{"compound": "La4Br5Cl", "space_group": "No. 12", "method": "r²SCAN+rVV10", "ε″ (interband, 3 eV)": 3.4, "ε″ (interband, 5 eV)": 0.77}
{"compound": "HgIn8", "space_group": "I4/mmm", "method": "r²SCAN", "intensity reflection coefficient at 450 nm [%]": 88, "intensity reflection coefficient at 550 nm [%]": 88, "intensity reflection coefficient at 633 nm [%]": 89, "intensity reflection coefficient at 650 nm [%]": 88}
{"compound": "Hf4Rh3Cu", "space_group": "No. 139", "method": "r²SCAN", "V/N [Å^3/atom]": 17.1}
{"compound": "erbium digermanate", "space_group": "No. 92", "system": "N at the O position, Wyckoff position 8b at (0.06, 0.66, 0.18)", "method": "r²SCAN with HSE06 band edges", "emission bandwidth at 300 K for electron capture by a center of charge 0 [eV]": 0.70}
{"compound": "La2Cu2O5", "space_group": "C2/m", "system": "at 300 K", "method": "r²SCAN", "a-axis lattice thermal conductivity of a single 100 nm grain [W/(m K)]": 3.0, "lattice thermal conductivity along the b axis within a single 100 nm grain [W/(m K)]": 4.5, "single-grain lattice thermal conductivity κ_l (c axis, 100 nm grain) [W/(m K)]": 3.2}
{"compound": "dibismuth tetroxide", "space_group": "No. 15", "method": "r²SCAN+SOC", "Seebeck coefficient S (undoped, DOS scattering, 900 K) [μV K⁻¹]": -910}
{"compound": "Ba2YAg5S6", "space_group": "No. 12", "system": "+1% equibiaxial strain in (010)", "method": "GGA-PBEsol", "total (electronic + ionic) dielectric constant": 15.8}
{"compound": "Ra2YBiO6", "space_group": "No. 12", "method": "r²SCAN", "V/N [Å^3/atom]": 16.4}
{"compound": "C2/c BiVO4(010) on R-3m Bi2Te2S(0001)", "method": "r²SCAN+rVV10", "interface separation energy [J/m^2]": 0.31, "smallest cross-interface atomic separation [Å]": 3.12, "interface dipole [eV]": 0.35}
{"compound": "Ba2CaCu2ZnO6", "space_group": "No. 123", "method": "HSE", "theoretical band gap [eV]": 2.22}
{"compound": "CsAuSiS3", "space_group": "C2/m", "method": "r²SCAN+rVV10", "⟨V_Bader⟩(Cs) [Å3]": 38.5, "⟨V_Bader⟩(Au) [Å3]": 31.1, "⟨V_Bader⟩(Si) [Å3]": 5.7, "⟨V_Bader⟩(S) [Å3]": 30.7}
{"compound": "CuBC4N4", "space_group": "P-43m", "system": "-1.2% biaxial strain in the (111) plane", "method": "HSE06+BSE", "E_B of the lowest-lying direct exciton [eV]": 1.553, "spectral position of the lowest-energy bright exciton [eV]": 3.485, "n at 589 nm including e–h interaction": 1.967}